HSE06 + SOC gives SbSeI in Pnma a σ/τ at zero doping and T = 900 K of 0.00027 ×10¹⁸ per Ω m s.
r2SCAN + SOC predicts that AgAlTeSe in I212121 has an a-axis electrical conductivity per relaxation time σ/τ of the undoped material at 900 K of 0.00055 ×10¹⁸ per Ω m s, a b-axis electrical conductivity per relaxation time σ/τ of the undoped material at 900 K of 0.00054 ×10¹⁸ per Ω m s and an undoped electrical conductivity over relaxation time along the c axis at 900 K of 0.00059 ×10¹⁸ per Ω m s.
r2SCAN + SOC gives PdTl2Se2 in Pbam (remark: The undoped crystal's own electrons and holes change the coefficient by 10 μV/K or more up to 10²⁰ per cm³ at 300 K, up to 10²⁰ at 600 K and up to 10²¹ at 900 K, and the second set's often at heavier doping and lower temperature too. Those values, of which some even have their sign reversed, hang on the overlap, and on giving electrons and holes the same relaxation time. r2SCAN can close a real gap. HSE06 gives these bands a gap of 0.11 eV) an a-axis electrical conductivity per relaxation time σ/τ of the undoped material at 300 K of 11 ×10¹⁸ per Ω m s, an a-axis electrical conductivity per relaxation time σ/τ of the undoped material at 600 K of 16 ×10¹⁸ per Ω m s, an a-axis electrical conductivity per relaxation time σ/τ of the undoped material at 900 K of 23 ×10¹⁸ per Ω m s, a b-axis electrical conductivity per relaxation time σ/τ of the undoped material at 300 K of 23 ×10¹⁸ per Ω m s, a b-axis electrical conductivity per relaxation time σ/τ of the undoped material at 600 K of 30 ×10¹⁸ per Ω m s and a b-axis electrical conductivity per relaxation time σ/τ of the undoped material at 900 K of 38 ×10¹⁸ per Ω m s.
HSE06 + SOC gives Pd2Ca2Ge in Fdd2 an a-axis electrical conductivity per relaxation time σ/τ of the undoped material at 300 K of 35 ×10¹⁸ per Ω m s, an a-axis electrical conductivity per relaxation time σ/τ of the undoped material at 600 K of 52 ×10¹⁸ per Ω m s, an a-axis electrical conductivity per relaxation time σ/τ of the undoped material at 900 K of 69 ×10¹⁸ per Ω m s, a b-axis electrical conductivity per relaxation time σ/τ of the undoped material at 300 K of 73 ×10¹⁸ per Ω m s, a b-axis electrical conductivity per relaxation time σ/τ of the undoped material at 600 K of 86 ×10¹⁸ per Ω m s and a b-axis electrical conductivity per relaxation time σ/τ of the undoped material at 900 K of 100 ×10¹⁸ per Ω m s.
HSE06 + SOC gives InBiBa2Se5 in Cmc21 a σ/τ at zero doping and T = 900 K of 0.00030 ×10¹⁸ per Ω m s.
r2SCAN + SOC predicts that Zr2NiAs2 in P63/mmc (remark: The undoped crystal's own electrons and holes change the coefficient by 10 μV/K or more up to 10²¹ per cm³ at 300 K, up to 10²¹ at 600 K and up to 10²¹ at 900 K, and the second set's often at heavier doping and lower temperature too. Those values, of which some even have their sign reversed, hang on the overlap, and on giving electrons and holes the same relaxation time. r2SCAN can close a real gap. HSE06 gives these bands no gap) has a σ/τ at zero doping and T = 300 K of 100 ×10¹⁸ per Ω m s, a σ/τ at zero doping and T = 600 K of 110 ×10¹⁸ per Ω m s and a σ/τ at zero doping and T = 900 K of 110 ×10¹⁸ per Ω m s.
HSE06 + SOC gives α-tin selenide an a-axis electrical conductivity per relaxation time σ/τ of the undoped material at 600 K of 0.00023 ×10¹⁸ per Ω m s, an a-axis electrical conductivity per relaxation time σ/τ of the undoped material at 900 K of 0.016 ×10¹⁸ per Ω m s, a b-axis electrical conductivity per relaxation time σ/τ of the undoped material at 600 K of 0.00053 ×10¹⁸ per Ω m s, a b-axis electrical conductivity per relaxation time σ/τ of the undoped material at 900 K of 0.025 ×10¹⁸ per Ω m s, an undoped electrical conductivity over relaxation time along the c axis at 600 K of 0.00049 ×10¹⁸ per Ω m s and an undoped electrical conductivity over relaxation time along the c axis at 900 K of 0.022 ×10¹⁸ per Ω m s.
HSE06 + SOC gives InSb3S6 in P21/m a ratio of electrical conductivity to relaxation time along the highest-conductivity axis at 900 K without doping of 0.00074 ×10¹⁸ per Ω m s, an undoped electrical conductivity normalised by relaxation time τ (second principal axis, 900 K) of 8.1e-05 ×10¹⁸ per Ω m s and an undoped electrical conductivity over relaxation time along the third principal axis at 900 K of 4.2e-05 ×10¹⁸ per Ω m s.
r2SCAN + SOC gives BaCaSn in Pnma (remark: The undoped crystal's own electrons and holes change the coefficient by 10 μV/K or more up to 10¹⁹ per cm³ at 600 K and up to 10²⁰ at 900 K, and the second set's often at heavier doping and lower temperature too. Those values, of which some even have their sign reversed, hang on the gap, and on giving electrons and holes the same relaxation time. r2SCAN usually makes a gap too narrow. HSE06 gives these bands a gap of 0.57 eV) a σ/τ at zero doping and T = 300 K of 0.00031 ×10¹⁸ per Ω m s, a σ/τ at zero doping and T = 600 K of 0.072 ×10¹⁸ per Ω m s and a σ/τ at zero doping and T = 900 K of 0.53 ×10¹⁸ per Ω m s.
r2SCAN + SOC gives antimony selenide (Sb2Se3) in P21/m (remark: The undoped crystal's own electrons and holes change the coefficient by 10 μV/K or more up to 10¹⁸ per cm³ at 600 K and up to 10¹⁹ at 900 K, and the second set's often at heavier doping and lower temperature too. Those values hang on the gap, and on giving electrons and holes the same relaxation time. r2SCAN usually makes a gap too narrow. HSE06 gives these bands a gap of 0.42 eV) a ratio of electrical conductivity to relaxation time along the highest-conductivity axis at 600 K without doping of 0.43 ×10¹⁸ per Ω m s, a ratio of electrical conductivity to relaxation time along the highest-conductivity axis at 900 K without doping of 1.7 ×10¹⁸ per Ω m s, an undoped electrical conductivity normalised by relaxation time τ (second principal axis, 300 K) of 0.012 ×10¹⁸ per Ω m s, an undoped electrical conductivity normalised by relaxation time τ (second principal axis, 600 K) of 0.31 ×10¹⁸ per Ω m s and an undoped electrical conductivity normalised by relaxation time τ (second principal axis, 900 K) of 1.2 ×10¹⁸ per Ω m s.
HSE06 + SOC predicts that BaCaAg2P2 in P-3m1 has an a-axis electrical conductivity per relaxation time σ/τ of the undoped material at 300 K of 6.7e-05 ×10¹⁸ per Ω m s, an a-axis electrical conductivity per relaxation time σ/τ of the undoped material at 600 K of 0.046 ×10¹⁸ per Ω m s, an a-axis electrical conductivity per relaxation time σ/τ of the undoped material at 900 K of 0.53 ×10¹⁸ per Ω m s, an undoped electrical conductivity over relaxation time along the c axis at 300 K of 2.1e-05 ×10¹⁸ per Ω m s, an undoped electrical conductivity over relaxation time along the c axis at 600 K of 0.013 ×10¹⁸ per Ω m s and an undoped electrical conductivity over relaxation time along the c axis at 900 K of 0.13 ×10¹⁸ per Ω m s.
r2SCAN + SOC predicts that Bi2Sn2Te5 in P-3m1 (remark: The undoped crystal's own electrons and holes change the coefficient by 10 μV/K or more up to 10¹⁹ per cm³ at 300 K, up to 10²⁰ at 600 K and up to 10²⁰ at 900 K, and the second set's often at heavier doping and lower temperature too. Those values hang on the overlap, and on giving electrons and holes the same relaxation time. r2SCAN can close a real gap. HSE06 gives these bands no gap) has an a-axis electrical conductivity per relaxation time σ/τ of the undoped material at 300 K of 4.2 ×10¹⁸ per Ω m s, an a-axis electrical conductivity per relaxation time σ/τ of the undoped material at 600 K of 9.7 ×10¹⁸ per Ω m s, an a-axis electrical conductivity per relaxation time σ/τ of the undoped material at 900 K of 14 ×10¹⁸ per Ω m s, an undoped electrical conductivity over relaxation time along the c axis at 300 K of 2.0 ×10¹⁸ per Ω m s, an undoped electrical conductivity over relaxation time along the c axis at 600 K of 4.4 ×10¹⁸ per Ω m s and an undoped electrical conductivity over relaxation time along the c axis at 900 K of 6.5 ×10¹⁸ per Ω m s.
r2SCAN + SOC predicts that Ga5As2PS3 in Pmm2 has a σ/τ at zero doping and T = 900 K of 0.00031 ×10¹⁸ per Ω m s.
r2SCAN + SOC predicts that BiPdHo in F-43m (remark: The undoped crystal's own electrons and holes change the coefficient by 10 μV/K or more up to 10¹⁹ per cm³ at 300 K, up to 10²⁰ at 600 K and up to 10²⁰ at 900 K, and the second set's often at heavier doping and lower temperature too. Those values, of which some even have their sign reversed, hang on the gap, and on giving electrons and holes the same relaxation time. In the DFT code and without spin-orbit coupling, HSE06 gives these bands a gap of 0.15 eV) has a σ/τ at zero doping and T = 300 K of 0.80 ×10¹⁸ per Ω m s, a σ/τ at zero doping and T = 600 K of 3.5 ×10¹⁸ per Ω m s and a σ/τ at zero doping and T = 900 K of 7.7 ×10¹⁸ per Ω m s.
HSE06 + SOC predicts that YSbS3 in P21/m has a σ/τ at zero doping and T = 900 K of 0.0021 ×10¹⁸ per Ω m s.
HSE06 + SOC gives Na2ZnGe in Cmcm a σ/τ at zero doping and T = 300 K of 3.9 ×10¹⁸ per Ω m s, a σ/τ at zero doping and T = 600 K of 6.4 ×10¹⁸ per Ω m s and a σ/τ at zero doping and T = 900 K of 9.8 ×10¹⁸ per Ω m s.
HSE06 + SOC predicts that TiIn3Y3S8 in R-3m has an a-axis electrical conductivity per relaxation time σ/τ of the undoped material at 300 K of 0.0026 ×10¹⁸ per Ω m s, an a-axis electrical conductivity per relaxation time σ/τ of the undoped material at 600 K of 0.13 ×10¹⁸ per Ω m s, an a-axis electrical conductivity per relaxation time σ/τ of the undoped material at 900 K of 0.61 ×10¹⁸ per Ω m s, an undoped electrical conductivity over relaxation time along the c axis at 300 K of 0.0052 ×10¹⁸ per Ω m s, an undoped electrical conductivity over relaxation time along the c axis at 600 K of 0.27 ×10¹⁸ per Ω m s and an undoped electrical conductivity over relaxation time along the c axis at 900 K of 1.3 ×10¹⁸ per Ω m s.
HSE06 + SOC gives Lu2CCl2 in R-3m a σ/τ at zero doping and T = 900 K of 0.00094 ×10¹⁸ per Ω m s.
r2SCAN + SOC gives luzonite-type GaIn3As4 in P-43m (remark: The undoped crystal's own electrons and holes change the coefficient by 10 μV/K or more up to 10¹⁸ per cm³ at 300 K, up to 10¹⁹ at 600 K and up to 10¹⁹ at 900 K, and the second set's often at heavier doping and lower temperature too. Those values, of which some even have their sign reversed, hang on the gap, and on giving electrons and holes the same relaxation time. r2SCAN usually makes a gap too narrow. HSE06 gives these bands a gap of 0.48 eV) a σ/τ at zero doping and T = 300 K of 0.037 ×10¹⁸ per Ω m s, a σ/τ at zero doping and T = 600 K of 0.41 ×10¹⁸ per Ω m s and a σ/τ at zero doping and T = 900 K of 1.1 ×10¹⁸ per Ω m s.
r2SCAN + SOC gives CrB-type strontium monosilicide (remark: The undoped crystal's own electrons and holes change the coefficient by 10 μV/K or more up to 10²¹ per cm³ at 300 K, up to 10²¹ at 600 K and up to 10²¹ at 900 K, and the second set's often at heavier doping and lower temperature too. Those values, of which some even have their sign reversed, hang on the overlap, and on giving electrons and holes the same relaxation time. r2SCAN can close a real gap) a σ/τ at zero doping and T = 300 K of 110 ×10¹⁸ per Ω m s, a σ/τ at zero doping and T = 600 K of 110 ×10¹⁸ per Ω m s and a σ/τ at zero doping and T = 900 K of 110 ×10¹⁸ per Ω m s.
r2SCAN + SOC predicts that AuRbI3 in C2/m (remark: The undoped crystal's own electrons and holes change the coefficient by 10 μV/K or more up to 10¹⁹ per cm³ at 600 K and up to 10²⁰ at 900 K, and the second set's often at heavier doping and lower temperature too. Those values, of which some even have their sign reversed, hang on the gap, and on giving electrons and holes the same relaxation time. r2SCAN usually makes a gap too narrow. HSE06 gives these bands a gap of 0.79 eV) has a ratio of electrical conductivity to relaxation time along the highest-conductivity axis at 300 K without doping of 0.00049 ×10¹⁸ per Ω m s, a ratio of electrical conductivity to relaxation time along the highest-conductivity axis at 600 K without doping of 0.17 ×10¹⁸ per Ω m s, a ratio of electrical conductivity to relaxation time along the highest-conductivity axis at 900 K without doping of 1.4 ×10¹⁸ per Ω m s, an undoped electrical conductivity normalised by relaxation time τ (second principal axis, 300 K) of 0.00036 ×10¹⁸ per Ω m s, an undoped electrical conductivity normalised by relaxation time τ (second principal axis, 600 K) of 0.11 ×10¹⁸ per Ω m s and an undoped electrical conductivity normalised by relaxation time τ (second principal axis, 900 K) of 0.87 ×10¹⁸ per Ω m s.
r2SCAN + SOC predicts that AlMg14CuO16 in P4/mmm (remark: The undoped crystal's own electrons and holes change the coefficient by 10 μV/K or more up to 10¹⁹ per cm³ at 900 K, and the second set's often at heavier doping and lower temperature too. Those values, of which some even have their sign reversed, hang on the gap, and on giving electrons and holes the same relaxation time. r2SCAN usually makes a gap too narrow. HSE06 gives these bands a gap of 2.36 eV) has an a-axis electrical conductivity per relaxation time σ/τ of the undoped material at 600 K of 0.00075 ×10¹⁸ per Ω m s, an a-axis electrical conductivity per relaxation time σ/τ of the undoped material at 900 K of 0.026 ×10¹⁸ per Ω m s, an undoped electrical conductivity over relaxation time along the c axis at 600 K of 0.0010 ×10¹⁸ per Ω m s and an undoped electrical conductivity over relaxation time along the c axis at 900 K of 0.035 ×10¹⁸ per Ω m s.
r2SCAN + SOC predicts that SnMgAg2S4 in I-4 (remark: The undoped crystal's own electrons and holes change the coefficient by 10 μV/K or more up to 10¹⁸ per cm³ at 900 K, and the second set's often at heavier doping and lower temperature too. Those values hang on the gap, and on giving electrons and holes the same relaxation time. r2SCAN usually makes a gap too narrow. HSE06 gives these bands a gap of 1.94 eV) has an a-axis electrical conductivity per relaxation time σ/τ of the undoped material at 900 K of 0.0032 ×10¹⁸ per Ω m s and an undoped electrical conductivity over relaxation time along the c axis at 900 K of 0.0034 ×10¹⁸ per Ω m s.
HSE06 + SOC gives Cd2As3I in C2/c a σ/τ at zero doping and T = 900 K of 0.0012 ×10¹⁸ per Ω m s.